First-principles data

[LDA] Zr2Ag3 (P4/nmm, tetragonal), biaxially strained by -2% in the (100) plane: density of states within about 0.2 eV of the Fermi level = 0.603 states/eV per atom
[r²SCAN] CaCuSb2 (P4/nmm, tetragonal): plasma frequency = 4.70 eV, rms Fermi velocity = 6.89 ×10⁵ m/s, resistivity times mean free path = 17.0 ×10⁻¹⁶ Ω m², lowest plasma frequency = 2.57 eV, highest plasma frequency = 5.46 eV, resistivity times mean free path along best axis = 13.0 ×10⁻¹⁶ Ω m²
[r2SCAN+rVV10] α-manganese monotelluride, T/K = 300: lattice thermal conductivity within one 100 nm grain (a) = 1.5 W/(m K), lattice thermal conductivity within one 100 nm grain (b) = 1.5 W/(m K), lattice thermal conductivity within one 100 nm grain (c) = 2.3 W/(m K)
[r2SCAN+rVV10 with HSE06 band edges] cubic PbSe(110)/cubic CdSe(110) heterostructure: valence offset (film less substrate) = 0.996 eV
[r2SCAN+rVV10] cubic Si(110) with a hexagonal CuAlO2(10-10) overlayer: work of separation = 1.12 J/m², shortest distance across = 1.77 Å, interface dipole = -0.639 eV
[GW (G0W0 from r2SCAN)] stannite-type copper cobalt tin sulphide: quasiparticle weight at valence top = 0.68, quasiparticle weight at conduction bottom = 0.74
[HSE] In3AlO6 (R-3, rhombohedral), O interstitial (O_i) (remark: further charges may be stable): transition level above valence band (+1/0) = 0.85 eV, transition level below conduction band (+1/0) = 2.49 eV, transition level above valence band (0/-2) = 3.10 eV, transition level below conduction band (0/-2) = 0.24 eV
[PET-OMat-S (machine-learned potential)] Sc4CoGa3 (Pmm2, orthorhombic): volume = 19 Å³ per atom
[SOGGA] RaSrSe2 (R-3m, rhombohedral): elastic constant C13 = 30.86 GPa, elastic constant C33 = 65.52 GPa, elastic constant C44 = 33.58 GPa, Poisson's ratio (Hill average) = 0.260, longitudinal speed of sound in a polycrystal = 3.538 km/s, transverse speed of sound in a polycrystal = 2.016 km/s
[r2SCAN+rVV10] CeUH2Br4 (P-6m2): energy of formation = -1.6 eV per atom
[r2SCAN+rVV10] hexagonal WSe2(0001) with a trigonal HfS2(0001) overlayer, coincidence cell 2: work of separation = 0.277 J/m², shortest distance across = 3.42 Å, interface dipole = 0.142 eV
[HSE] VIr4Pd3 (I4/mmm, tetragonal): bulk modulus = 288 GPa